formula, space group, theory, rigidity modulus [GPa], elastic modulus [GPa], Poisson's coefficient ν, density ρ [g/cm^3], bulk modulus (K) [GPa], A^U
MgZnIn, F4̄3m, DFT-r2SCAN, 30.5, 77.1, 0.26, 5.25, 53.8, 0.08
Zr₂SnGeTe₂, P4̄m2, DFT-r2SCAN, 59.4, 146, 0.23, 7.52, 90.7, 0.24